Calculated properties

Crystal & Symmetry & Method & Result \\
\hline
MgAl2Se4 & P-42m & PET-OMat-S+D3(BJ) (machine-learned potential) & volume of the unit cell (Z = 1) 172.1 Å³; volume per atom 24.59 Å³ \\
ScYO$_{3}$ & R$\bar{3}$ & r2SCAN & conventional cell volume (hexagonal axes, 30 atoms) 391.1 Å³; volume per atom 13.04 Å³ \\
Hf$_{4}$C$_{3}$ & R$\bar{3}$m & PBEsol & unit cell volume (hexagonal axes) 291.9 Å³; number of formula units Z 3 \\
Cd$_{3}$NiAu$_{2}$ & P4/mmm & PBEsol & cell volume (Z = 1) 101.9 Å³ \\